First-principles data

r2SCAN meta-GGA run on Ca3MgAs2N6 (space group No. 1) finished: mean Ca–neighbor distance (4 nearest neighbors) = 2.396 Å